Na2 S1 (P63/mmc) by DFT-r2SCAN → total magnetic moment per formula unit 0.00 μB
In1 Pa1 Pt1 (F-43m) by DFT-r2SCAN → magnetic moment per formula unit 0.00 μB
Co1 Ni2 Sn1 (P4/mmm) by TASK (remark: another spin order may be lower) → net moment 2.11 μB/formula unit
FeAlTiO5 (Cmc21) by r2SCAN+U → net moment 0.00 μB/formula unit
Li1 Na4 (R-3m) by DFT-r2SCAN → magnetic moment per formula unit 0.00 μB
Co3 Fe4 Ni1 (P4/mmm) by revPBE → net magnetic moment 17.15 μB/formula unit
ScTi2Al5 (I4/mmm) by DFT-r2SCAN → total magnetic moment 0.00 μB/formula unit
Rb3 Se4 V1 (Pnma) by r2SCAN+rVV10 → magnetic moment 0.00 μB per formula unit
Pb2InSe2Cl (P3m1) by r2SCAN+rVV10 → magnetic moment 0.00 μB per formula unit
La15 O24 Tl1 (R-3) by DFT-r2SCAN → magnetic moment 0.00 μB/formula unit
Mg2 Mn1 O4 (Cmmm) by r2SCAN+U → magnetic moment 0.00 μB/formula unit
H1 O3 Rb1 S1 (R3m) by DFT-r2SCAN → total spin moment 0.00 μB per formula unit
Ga5 Ru1 U1 (P4/mmm) by SOGGA → net moment 0.00 μB/formula unit
Co1 F6 Ga1 Rb1 (P312) by DFT-r2SCAN (remark: another spin order may be lower) → magnetic moment 3.00 μB per formula unit
CsCl-type CoSi (Pm-3m) by DFT (LDA) → total magnetic moment 0.15 μB/formula unit
As2 Mn5 Pt1 (Pmm2) by r2SCAN+rVV10 (remark: the magnetic order is undecided) → net magnetic moment 3.31 μB/formula unit